At the r²SCAN level, Ta2MoMn (space group Pmma, No. 51) shows a resistivity–mean free path product along the worst axis of 12.8 ×10⁻¹⁶ Ω m².